Compound & Symmetry & Functional & Result \\
\hline
RbIn4I5 & I4/m & PBE0+SOC & unit cell volume (Z = 2) 901.1 Å³ \\
Pb2WO5 & I4mm & PBE & unit cell volume 328.8 Å³; number of atoms in the cell 16; volume per atom 20.55 Å³ \\
Mn4Fe3 & P1 & r²SCAN & volume of the conventional unit cell 183.4 Å³; number of atoms in the cell 14 \\
Hf2B3C & Imm2 & PET-OMat-S (machine-learned potential) & cell volume V (12 atoms) 115.6 Å³ \\
KLi6AsO6 & R-3m & r²SCAN & unit cell volume (hexagonal axes, 42 atoms) 386.1 Å³ \\
Bi2Mg6O9 & P-3 & r²SCAN & unit cell volume 232.4 Å³; number of formula units Z 1; volume per atom 13.67 Å³ \\
NbN (niobium nitride) & P6_3mc & WC & unit cell volume 51.76 Å³; number of atoms in the cell 4 \\
CsBrF6 & R-3m & PBEsol & cell volume (hexagonal axes, Z = 3) 449.7 Å³ \\
LaPtIn3 & I4mm & r²SCAN & cell volume V 248.9 Å³; number of atoms in the cell 10; volume per atom 24.89 Å³ \\
NiGeS3 & Amm2 & r2SCAN+rVV10 & volume of the conventional unit cell 249.4 Å³; number of formula units Z 2 \\
Ti6Al3C2N & P6_322 & PET-OMat-S (machine-learned potential) & unit cell volume (Z = 2) 329.9 Å³; volume per atom 13.74 Å³ \\
Hg3P2 (mercury(II) phosphide) & Pn-3m & MACE-MPA-0 (machine-learned potential) & unit cell volume 256.2 Å³; number of formula units Z 2 \\